Hf3TcRu2 in P4/mmm, No. 123
functional: r²SCAN
Hf 5d partial density of states at the Fermi level per eV per Hf atom: 0.21
Tc 4d partial density of states at the Fermi level per eV per Tc atom: 0.48
Ru 4d partial density of states at the Fermi level per eV per Ru atom: 0.20

PbBeSTe in R3m, No. 160, P = 0.5 GPa
functional: optPBE-vdW
DOS within ~0.2 eV of E_F: 0.276 states/eV per atom